Compound & Space group & Theory & Na-site Vzz [×10²¹ V/m²] & Na quadrupolar asymmetry parameter ηQ & Magnitude of CQ(Na) [MHz] & Maximum sodium nuclear quadrupole resonance (NQR) frequency [MHz] \\
\hline
orthorhombic C12H12ErNaO12 & C222_1 & r²SCAN+rVV10 & -0.64 & 0.24 & 1.62 & 0.817 \\